First-principles data

Osmium-189 Mössbauer spectra of cubic Laves phase NpOs$_2$ was studied in r2SCAN, where its osmium isomer shift δ$_{IS}$ (rel. to Ir-189 source) equals -1.50 mm/s.
The 189Os Mössbauer spectrum of K2Os(NO)(NO2)2Cl3 in P21/m was studied in r2SCAN, where its osmium isomer shift δ$_{IS}$ (rel. to Ir-189 source) equals 0.40 mm/s.
Within r2SCAN, osmium-189 Mössbauer spectra of SrOs$_2$F$_{11}$ in I4/mcm is found to have an osmium isomer shift δ$_{IS}$ (rel. to Ir-189 source) of 0.99 mm/s.
Within r2SCAN, osmium-189 Mössbauer spectra of Pr$_3$Os in Pnma is found to have an osmium isomer shift δ$_{IS}$ (rel. to Ir-189 source) of -2.15 mm/s.